Computed values

formula	space group	theory	result
monoclinic Sr<sub>2</sub>Ag<sub>2</sub>Ga	No. 12	r²SCAN	conventional cell volume (20 atoms) 553.0 Å³
triclinic ZnGa<sub>2</sub>STe<sub>2</sub>Se	No. 1	PBEsol	conventional cell volume 181.5 Å³; number of formula units Z 1
hexagonal Ge<sub>3</sub>As<sub>4</sub>	No. 176	PET-MAD-S 1.6 (machine-learned potential)	conventional cell volume 378.8 Å³; number of atoms in the cell 14
delta-aluminum oxide hydroxide	No. 31	HSE06	conventional cell volume (8 atoms) 56.40 Å³
Ca4PdAg3	P4/mmm	r²SCAN	conventional cell volume (8 atoms) 192.9 Å³
tetragonal Nb<sub>5</sub>Mn<sub>4</sub>Ru	No. 123	LDA	conventional cell volume (Z = 1) 138.6 Å³
tetragonal Co<sub>3</sub>Ni<sub>12</sub>Ir	No. 123	r²SCAN	conventional cell volume 174.2 Å³; number of formula units Z 1
rhombohedral Bi<sub>2</sub>Ge<sub>3</sub>Se<sub>6</sub>	No. 160	r²SCAN	conventional cell volume (hexagonal axes, Z = 3) 879.1 Å³
Be4B	P4/nmm	vdW-DF3-opt2	conventional cell volume (10 atoms) 77.70 Å³
rhombohedral AsSb	No. 160	PBE+D3+SOC	conventional cell volume (hexagonal axes, 6 atoms) 155.5 Å³
orthorhombic silver aluminium telluride	No. 33	r²SCAN	conventional cell volume 492.5 Å³; number of atoms in the cell 16
monoclinic KLaPdO<sub>3</sub>	No. 12	PBE	conventional cell volume (Z = 4) 397.4 Å³
orthorhombic copper silver sulfide	No. 63	PBE	conventional cell volume (Z = 4) 227.2 Å³
orthorhombic barium magnesium tetrafluoride	No. 36	r2SCAN+rVV10	conventional cell volume 340.3 Å³; number of atoms in the cell 24
TiV2Ni4Pt3	Cm	r²SCAN	conventional cell volume 257.2 Å³; number of atoms in the cell 20
orthorhombic IrNbS	No. 31	PET-MAD-S 1.6+D3(BJ) (machine-learned potential)	conventional cell volume 107.3 Å³; number of atoms in the cell 6
tetragonal ordered NaIn<sub>0.5</sub>Ga<sub>0.5</sub>Sn<sub>2</sub>	No. 122	r²SCAN	conventional cell volume (32 atoms) 916.2 Å³; volume per atom 28.63 Å³
Ce2TiAlO6	P4/mmm	PBEsol	conventional cell volume (10 atoms) 111.5 Å³
rhombohedral AgTa<sub>4</sub>Te<sub>8</sub>	No. 166	r2SCAN+rVV10	conventional cell volume (hexagonal axes) 1081 Å³; number of atoms in the cell 39; volume per atom 27.72 Å³
monoclinic RuGe<sub>2</sub>	No. 12	r²SCAN	conventional cell volume (12 atoms) 186.7 Å³; volume per atom 15.56 Å³
trigonal Ga<sub>2</sub>AlP<sub>3</sub>	No. 156	optB88-vdW	conventional cell volume (12 atoms) 255.9 Å³
rhombohedral Ba<sub>2</sub>Ag<sub>9</sub>Al<sub>6</sub>Ge<sub>2</sub>	No. 166	r²SCAN	conventional cell volume (hexagonal axes, 57 atoms) 1129 Å³
tetragonal ordered Mg<sub>0.5</sub>Cd<sub>0.5</sub>S<sub>0.5</sub>Te<sub>0.375</sub>Se<sub>0.125</sub>	No. 139	r²SCAN	conventional cell volume 730.3 Å³; number of atoms in the cell 32
hexagonal Ba<sub>5</sub>Ru<sub>2</sub>O<sub>9</sub>I<sub>2</sub>	No. 186	r2SCAN+rVV10	conventional cell volume (36 atoms) 779.4 Å³